Ag2Sr6NS (P2_1/c, no. 14)
functional: r²SCAN+rVV10
electric field gradient V_zz at S: -0.48 ×10²¹ V/m²
asymmetry parameter η of the S EFG tensor: 0.60
modulus of the sulfur nuclear quadrupole coupling e²Qq/h: 0.808 MHz
highest nuclear quadrupole resonance frequency of sulfur: 0.427 MHz